Calculated properties

When a chalcopyrite MgGeAs2(100)/cubic Li2Se(110) heterostructure is calculated with r2SCAN+rVV10 with HSE06 band edges, the ΔEv (MgGeAs2 relative to Li2Se) is 1.57 eV and the ΔEc (MgGeAs2 relative to Li2Se) is -0.597 eV. We ran r2SCAN+rVV10 with HSE06 band edges on an orthorhombic InI(010)/cubic antiperovskite Ca3PN(100) heterostructure and found that its ΔEv (InI relative to Ca3PN) is -0.51 eV and its ΔEc (InI relative to Ca3PN) is -0.72 eV. When a monoclinic PbTi3O7(100)/cubic GeTe(110) heterostructure is calculated with r2SCAN+rVV10 with HSE06 band edges, the ΔEv (PbTi3O7 relative to GeTe) is -0.929 eV and the ΔEc (PbTi3O7 relative to GeTe) is 2.08 eV. When a cubic ScPtSb(100)/rock-salt MgO(100) heterostructure is calculated with r2SCAN+rVV10 with HSE06 band edges, the ΔEv (ScPtSb relative to MgO) is 3.28 eV and the ΔEc (ScPtSb relative to MgO) is -2.64 eV. When F-43m ZnSe(110) on Pbcn CaNb2O6(100) is calculated with r2SCAN+rVV10 with HSE06 band edges, the ΔEv (ZnSe relative to CaNb2O6) is 1.82 eV and the ΔEc (ZnSe relative to CaNb2O6) is -1.12 eV. We ran hybrid DFT (HSE06) on a chalcopyrite MgGeAs2(110)/tetragonal CdSiAs2(110) heterostructure (remark: not checked against measurements) and found that its ΔEv (MgGeAs2 relative to CdSiAs2) is -0.10 eV and its ΔEc (MgGeAs2 relative to CdSiAs2) is -0.04 eV. When a trigonal CaMg2Sb2(0001)/tetragonal ZnGeP2(110) heterostructure is calculated with r2SCAN+rVV10 with HSE06 band edges, the ΔEv (CaMg2Sb2 relative to ZnGeP2) is 0.44 eV and the ΔEc (CaMg2Sb2 relative to ZnGeP2) is -0.25 eV. When an orthorhombic SrZrO3(001)/orthorhombic Sr2Nb2O7(010) heterostructure is calculated with r2SCAN+rVV10 with HSE06 band edges, the ΔEv (SrZrO3 relative to Sr2Nb2O7) is 0.280 eV and the ΔEc (SrZrO3 relative to Sr2Nb2O7) is 1.53 eV. We ran r2SCAN+rVV10 with HSE06 band edges on Fm-3m SrTe(100) on F-43m BP(100), fit 2 and found that its ΔEv (SrTe relative to BP) is -0.724 eV and its ΔEc (SrTe relative to BP) is -0.477 eV. We ran r2SCAN+rVV10 with HSE06 band edges on P42/mnm GeO2(100) on P4/nmm PbClF(001) and found that its ΔEv (GeO2 relative to PbClF) is -1.37 eV. When a tetragonal Cu2ZnGeS4(001)/orthorhombic AlGaN2(100) [wurtzite (11-20)] heterostructure is calculated with r2SCAN+rVV10 with HSE06 band edges, the ΔEv (Cu2ZnGeS4 relative to AlGaN2) is 0.77 eV and the ΔEc (Cu2ZnGeS4 relative to AlGaN2) is -1.96 eV. When F-43m ZnSe(110) on Cmcm InPO4(112) is calculated with r2SCAN+rVV10 with HSE06 band edges, the ΔEv (ZnSe relative to InPO4) is 2.69 eV and the ΔEc (ZnSe relative to InPO4) is 0.501 eV. We ran r2SCAN+rVV10 with HSE06 band edges on a trigonal BaMg2As2(0001)/rhombohedral RbTmO2(0001) heterostructure (remark: 4f levels left out) and found that its ΔEv (BaMg2As2 relative to RbTmO2) is -0.81 eV and its ΔEc (BaMg2As2 relative to RbTmO2) is -4.36 eV. We ran r2SCAN+rVV10 with HSE06 band edges on a cubic CdSe(110)/tetragonal AlInAs2(100) [zincblende (110)] heterostructure, lattice match 3 (remark: this method missed its lab check) and found that its ΔEv (CdSe relative to AlInAs2) is -0.75 eV and its ΔEc (CdSe relative to AlInAs2) is -0.75 eV. We ran r2SCAN+rVV10 with HSE06 band edges on Fm-3m Cs2TeBr6(111) on F-43m GaAs(111)A, fit 2 and found that its ΔEv (Cs2TeBr6 relative to GaAs) is -2.30 eV and its ΔEc (Cs2TeBr6 relative to GaAs) is -1.17 eV. When a hexagonal CdSe(10-10)/trigonal Ge2Sb2Te5(0001) heterostructure is calculated with r2SCAN+rVV10 with HSE06 band edges, the ΔEv (CdSe relative to Ge2Sb2Te5) is -0.895 eV and the ΔEc (CdSe relative to Ge2Sb2Te5) is 0.229 eV. We ran r2SCAN+rVV10 with HSE06 band edges on P63/mmc MoTe2(0001) on R-3m Ba3P2O8(0001) and found that its ΔEv (MoTe2 relative to Ba3P2O8) is 0.452 eV and its ΔEc (MoTe2 relative to Ba3P2O8) is -5.40 eV. When a cubic ZnS(110)/orthorhombic Ca2Ga2O5(010) heterostructure is calculated with r2SCAN+rVV10 with HSE06 band edges, the ΔEv (ZnS relative to Ca2Ga2O5) is 1.18 eV and the ΔEc (ZnS relative to Ca2Ga2O5) is 0.582 eV. When an orthorhombic InGaN2(100) [wurtzite (11-20)]/loellingite FeAs2(010) heterostructure is calculated with r2SCAN+rVV10 with HSE06 band edges, the ΔEv (InGaN2 relative to FeAs2) is -0.49 eV and the ΔEc (InGaN2 relative to FeAs2) is -0.22 eV. When a tetragonal ZnSiAs2(100)/cubic AlAs(100) heterostructure, lattice match 2 is calculated with hybrid DFT (HSE06) (remark: not checked against measurements), the ΔEv (ZnSiAs2 relative to AlAs) is 0.37 eV and the ΔEc (ZnSiAs2 relative to AlAs) is 0.08 eV. When a rock-salt NaI(100)/cubic ScAuSn(110) heterostructure, lattice match 3 is calculated with r2SCAN+rVV10 with HSE06 band edges, the ΔEv (NaI relative to ScAuSn) is -2.78 eV and the ΔEc (NaI relative to ScAuSn) is 1.53 eV. We ran r2SCAN+rVV10 with HSE06 band edges on a cubic Si(110)/HfO2(010) [Pbca] heterostructure and found that its ΔEv (Si relative to HfO2) is 4.34 eV and its ΔEc (Si relative to HfO2) is -0.55 eV. As measured, the interface of Si with HfO2 has a valence band offset of 3.1 eV (Si's edge is the higher, film, XPS) and a conduction band offset of 1.5 eV (HfO2's edge is the higher, film, XPS). When a rhombohedral LaCuO2(01-12)/tetragonal NaMgAs(001) heterostructure is calculated with r2SCAN+rVV10 with HSE06 band edges, the ΔEv (LaCuO2 relative to NaMgAs) is -1.88 eV and the ΔEc (LaCuO2 relative to NaMgAs) is 0.182 eV. We ran r2SCAN+rVV10 with HSE06 band edges on a monoclinic ScAl3N4(010) [wurtzite (11-20)]/tetragonal NiSi3P4(101) heterostructure and found that its ΔEv (ScAl3N4 relative to NiSi3P4) is -2.46 eV and its ΔEc (ScAl3N4 relative to NiSi3P4) is 1.66 eV. We ran r2SCAN+rVV10 on I-42d ZnGeAs2(101) on I-42d MgSiAs2(101), fit 2 (remark: not checked against measurements) and found that its ΔEv (ZnGeAs2 relative to MgSiAs2) is 0.65 eV and its ΔEc (ZnGeAs2 relative to MgSiAs2) is -0.20 eV. When a cubic Ar(111)/orthorhombic LaGaO3(110) heterostructure is calculated with r2SCAN+rVV10 with HSE06 band edges, the ΔEv (Ar relative to LaGaO3) is -4.14 eV and the ΔEc (Ar relative to LaGaO3) is 0.765 eV. When a tetragonal CdSiAs2(110)/tetragonal InGaP2(100) [zincblende (110)] heterostructure is calculated with r2SCAN+rVV10 (remark: not checked against measurements), the ΔEv (CdSiAs2 relative to InGaP2) is 0.14 eV and the ΔEc (CdSiAs2 relative to InGaP2) is -0.13 eV. When Fddd BaAu2P4(011) on P42/m La2Pd2O5(100) is calculated with r2SCAN+rVV10 with HSE06 band edges, the ΔEv (BaAu2P4 relative to La2Pd2O5) is 1.93 eV and the ΔEc (BaAu2P4 relative to La2Pd2O5) is -0.17 eV. We ran r2SCAN+rVV10 with HSE06 band edges on a cubic MgSe(100)/cubic SiGe(110) heterostructure and found that its ΔEv (MgSe relative to SiGe) is -1.49 eV and its ΔEc (MgSe relative to SiGe) is 0.0433 eV. When a hexagonal perovskite Ba5Ta4O15(0001)/hexagonal ZnO(11-20) heterostructure is calculated with r2SCAN+rVV10 with HSE06 band edges, the ΔEv (Ba5Ta4O15 relative to ZnO) is -0.605 eV and the ΔEc (Ba5Ta4O15 relative to ZnO) is 1.22 eV. When an orthorhombic BaSiO3(001)/hexagonal InN(10-10) heterostructure is calculated with r2SCAN+rVV10 with HSE06 band edges, the ΔEv (BaSiO3 relative to InN) is -2.09 eV and the ΔEc (BaSiO3 relative to InN) is 3.68 eV. When an anti-Ruddlesden-Popper Ca4P2O(101)/proustite Ag3AsS3(11-20) heterostructure is calculated with r2SCAN+rVV10 with HSE06 band edges, the ΔEv (Ca4P2O relative to Ag3AsS3) is 0.15 eV and the ΔEc (Ca4P2O relative to Ag3AsS3) is 0.41 eV.